{"compound": "GeSi3", "space_group": "R-3m", "method": "PET-OMAD-S (machine-learned potential)", "unit cell volume (hexagonal axes, 12 atoms) [Å³]": 265.7}
{"compound": "Ir2Co2PtAl5", "space_group": "C2/m", "method": "PET-OMat-S (machine-learned potential)", "unit cell volume (20 atoms) [Å³]": 264.1}
{"compound": "Li2Zr3N4", "space_group": "R-3m", "method": "DFT (r2SCAN)", "cell volume V (hexagonal axes) [Å³]": 290.8, "number of atoms in the cell": 27}
{"compound": "CaPt2AlGe", "space_group": "P4/nmm", "method": "MACE-MPA-0 (machine-learned potential)", "volume of the conventional unit cell (10 atoms) [Å³]": 188.7}
{"compound": "Y2Co5B4", "space_group": "Fmmm", "method": "DFT (r2SCAN)", "unit cell volume [Å³]": 491.9, "number of atoms in the cell": 44, "volume per atom [Å³]": 11.18}
{"compound": "K2NaN9", "space_group": "C2/m", "method": "DFT (r2SCAN)", "volume of the conventional unit cell [Å³]": 434.3, "number of atoms in the cell": 24}
{"compound": "LiAg2", "space_group": "I4/mmm", "method": "DFT (r2SCAN)", "conventional cell volume [Å³]": 98.46, "number of atoms in the cell": 6, "volume per atom [Å³]": 16.41}
{"compound": "Rb4ZnCdGeSn", "space_group": "Cm", "method": "MACE-MPA-0 (machine-learned potential)", "cell volume (16 atoms) [Å³]": 629.4}
{"compound": "ramsdellite-type TiO2", "method": "DFT (r2SCAN)", "cell volume (12 atoms) [Å³]": 136.0, "volume per atom [Å³]": 11.33}
{"compound": "LiGdPo2", "space_group": "R-3m", "method": "r2SCAN+rVV10", "unit-cell volume (hexagonal axes, 12 atoms) [Å³]": 371.6, "volume per atom [Å³]": 30.97}
{"compound": "Ag2Se", "space_group": "Pnma", "method": "hybrid DFT (HSE06)", "cell volume V (12 atoms) [Å³]": 248.5}
{"compound": "ordered Hf0.5Zr4.5In", "space_group": "P4/mmm", "method": "r2SCAN+rVV10", "cell volume [Å³]": 269.0, "number of atoms in the cell": 12}
{"compound": "In2AlP2As", "space_group": "P-3m1", "method": "DFT (PBEsol)", "conventional cell volume (Z = 1) [Å³]": 117.3}
{"compound": "AgInTe2", "space_group": "Pmc21", "method": "DFT (r2SCAN)", "conventional cell volume (Z = 2) [Å³]": 272.3}
{"compound": "SiAsTe3", "space_group": "R3m", "method": "DFT (r2SCAN)", "cell volume (hexagonal axes) [Å³]": 420.6, "number of formula units Z": 3}
{"compound": "In4Sb2AsP", "space_group": "P-42m", "method": "PET-MAD-S 1.6 (machine-learned potential)", "unit-cell volume (8 atoms) [Å³]": 246.4}
{"compound": "Ga", "space_group": "Cmce", "method": "DFT (r2SCAN)", "cell volume (8 atoms) [Å³]": 153.5}
{"compound": "PbGe3Si", "space_group": "Imm2", "method": "DFT (PBEsol)", "conventional cell volume [Å³]": 506.8, "number of formula units Z": 4}
{"compound": "Mg3SeTe2", "space_group": "Immm", "method": "revPBE", "cell volume V [Å³]": 309.3, "number of formula units Z": 2}
{"compound": "CsLiBrCl", "space_group": "P4/nmm", "method": "revPBE+D3(BJ)", "cell volume [Å³]": 252.8, "number of atoms in the cell": 8}
{"compound": "W2PSe4Cl3", "space_group": "R3", "method": "r2SCAN+rVV10", "cell volume V (hexagonal axes) [Å³]": 1478, "number of formula units Z": 6}
{"compound": "PtBeSi", "space_group": "F-43m", "method": "DFT (r2SCAN)", "volume of the unit cell (12 atoms) [Å³]": 171.6, "volume per atom [Å³]": 14.30}
{"compound": "Zr2Al", "space_group": "Fddd", "method": "DFT (r2SCAN)", "volume of the unit cell (48 atoms) [Å³]": 1013, "volume per atom [Å³]": 21.10}
{"compound": "Cd4Te3S", "space_group": "Amm2", "method": "DFT (PBEsol)", "remark": "doubtful: two programs disagree under PBEsol", "cell volume V [Å³]": 533.4, "number of formula units Z": 2}
{"compound": "TiSnSi8C10", "space_group": "R3m", "method": "DFT (PBEsol)", "unit-cell volume (hexagonal axes, Z = 3) [Å³]": 666.2, "volume per atom [Å³]": 11.10}
{"compound": "CoNi8CuSn2", "space_group": "P3m1", "method": "MACE-MPA-0 (machine-learned potential)", "cell volume (12 atoms) [Å³]": 150.1, "volume per atom [Å³]": 12.51}
{"compound": "Pt3Pb2", "space_group": "Pnma", "method": "DFT (r2SCAN)", "unit cell volume (20 atoms) [Å³]": 403.0}
{"compound": "VNbCO", "space_group": "R3m", "method": "DFT (r2SCAN)", "unit cell volume (hexagonal axes) [Å³]": 126.4, "number of atoms in the cell": 12, "volume per atom [Å³]": 10.54}
{"compound": "FeAlSn", "space_group": "I4mm", "method": "WC", "unit cell volume [Å³]": 91.92, "number of formula units Z": 2}
{"compound": "K2SrHfO4", "space_group": "P2/c", "method": "DFT (r2SCAN)", "cell volume V [Å³]": 256.8, "number of formula units Z": 2, "volume per atom [Å³]": 16.05}
{"compound": "NaSrHgBi", "space_group": "F-43m", "method": "DFT (r2SCAN)", "unit cell volume (16 atoms) [Å³]": 491.6}
{"compound": "Mg3ZnSe4", "space_group": "P3m1", "method": "DFT (PBEsol)", "unit cell volume [Å³]": 201.6, "number of formula units Z": 1, "volume per atom [Å³]": 25.20}